Simulation summary

## tetragonal NdOsSi₃ (I4mm, no. 107)
DFT (r2SCAN) results
reflectivity at 450 nm: 56 %
reflectivity at 550 nm: 54 %
reflectivity at 633 nm: 52 %
reflectivity at 650 nm: 54 %

## hexagonal Mg₉Cu₂Al₃Si₇ (P6̄, no. 174)
DFT (r2SCAN) results
reflectivity at 450 nm: 59 %
reflectivity at 550 nm: 53 %
reflectivity at 633 nm: 51 %
reflectivity at 650 nm: 51 %

## L12 MgAg₃
DFT (r2SCAN) results
reflectivity at 450 nm: 56 %
reflectivity at 550 nm: 88 %
reflectivity at 633 nm: 96 %
reflectivity at 650 nm: 96 %

## rhombohedral NaMo₆Se₈ (R3̄, no. 148)
DFT (r2SCAN) results
reflectivity at 450 nm: 37 %
reflectivity at 550 nm: 41 %
reflectivity at 633 nm: 36 %
reflectivity at 650 nm: 36 %

## PdAu8Al2 (C2/m)
DFT (r2SCAN) results
reflectivity at 450 nm: 54 %
reflectivity at 550 nm: 64 %
reflectivity at 633 nm: 70 %
reflectivity at 650 nm: 71 %

## hexagonal TiNbSnC (P6₃mc, no. 186)
DFT (r2SCAN) results
reflectivity at 450 nm: 51 %
reflectivity at 550 nm: 45 %
reflectivity at 633 nm: 44 %
reflectivity at 650 nm: 45 %

## hexagonal Mg₂Hf₃Pt₃ (P6₃/mcm, no. 193)
DFT (r2SCAN) results
reflectivity at 450 nm: 50 %
reflectivity at 550 nm: 57 %
reflectivity at 633 nm: 60 %
reflectivity at 650 nm: 60 %

## tetragonal Cu₅GeP (P4/mmm, no. 123)
DFT (r2SCAN) results
reflectivity at 450 nm: 43 %
reflectivity at 550 nm: 33 %
reflectivity at 633 nm: 40 %
reflectivity at 650 nm: 42 %

## monoclinic La₃RhC₄ (C2/m, no. 12)
DFT (r2SCAN) results
reflectivity at 450 nm: 35 %
reflectivity at 550 nm: 40 %
reflectivity at 633 nm: 50 %
reflectivity at 650 nm: 52 %

## Ti2MnNiIr2Ga2 (P-4m2)
DFT (r2SCAN) results
reflectivity at 450 nm: 52 %
reflectivity at 550 nm: 51 %
reflectivity at 633 nm: 52 %
reflectivity at 650 nm: 53 %

## tetragonal Hf₂TiIn (I4/mmm, no. 139)
DFT (r2SCAN) results
reflectivity at 450 nm: 50 %
reflectivity at 550 nm: 56 %
reflectivity at 633 nm: 57 %
reflectivity at 650 nm: 57 %

## tetragonal Mn₂FeNiN (P4/mmm, no. 123)
DFT (r2SCAN) results
reflectivity at 450 nm: 44 %
reflectivity at 550 nm: 46 %
reflectivity at 633 nm: 47 %
reflectivity at 650 nm: 47 %